PdYGe [Pmmn] by DFT-r2SCAN → volume of the conventional unit cell (24 atoms) 466.6 Å³, volume per atom 19.44 Å³